Calculated properties

When the interface between PdSn3 and Ge(110) is calculated with r²SCAN, the interface energy E_int is 0.47 J/m².

We ran r²SCAN on the interface between WRh3 and Ge(110) and found that its interface energy E_int is -0.20 J/m².